{"formula": "Cu3Co4ZrO12", "sg": "Immm, #71", "xc": "r2SCAN+U", "magnetization M [μB/atom]": 0.05}
{"formula": "Cs2HgGeSe4", "sg": "C2/c, #15", "xc": "r2SCAN+rVV10", "magnetization M [μB/atom]": 0.00}
{"formula": "lutetium nickelate perovskite", "sg": "P2_1/c, #14", "xc": "r2SCAN+U", "magnetization M [μB/atom]": 0.20}
{"formula": "Ti2V2SSe7", "sg": "P3m1, #156", "case": "same cell size and shape as Ti2Mo2SSe7", "xc": "vdW-DF2", "magnetization M [μB/atom]": 0.15}
{"formula": "Y4CBi2", "sg": "I4/mmm, #139", "xc": "r2SCAN+rVV10", "magnetization M [μB/atom]": 0.12}
{"formula": "BeFe8Ga7Te8O48", "sg": "P1, #1", "xc": "hybrid DFT (HSE06)", "remark": "the magnetic order is undecided", "magnetization M [μB/atom]": 0.01}
{"formula": "Sn3Sb4", "sg": "R-3m, #166", "xc": "r2SCAN+rVV10", "magnetization M [μB/atom]": 0.00}
{"formula": "V2MoSe6", "sg": "P6_3/mmc, #194", "xc": "vdW-DF-cx", "remark": "the magnetic order is undecided", "magnetization M [μB/atom]": 0.11}